First-principles data

Compound  Space group  Case  Method  Remark  Surface semilocal IP [eV]  Semilocal electron affinity χ = E_vac − EC [eV]  experiment
CF-type CaAl2O4  -  (0 0 1) slab  r2SCAN+rVV10  about 2.4 eV less on a face of like energy  6.92  1.46  -
BaBAsO5  P3121  (10-10) surface  r2SCAN  -  7.29  2.71  -
InVO4-I  -  (0 0 1) slab, against: SiC  r2SCAN  from the mean of two faces 0.8 eV apart  8.12  4.63  -
KBiTiO4  P21/c  (1 0 0) slab, against: CdTe  r2SCAN+rVV10  -  3.87  1.07  -
zincblende SiC  -  (1 1 0) slab  r2SCAN+rVV10  -  6.23  4.56  SiC (3C, F-43m): surface electron affinity 3.8 eV; SiC (cubic, F-43m): surface ionisation energy 7 eV (photoemission threshold)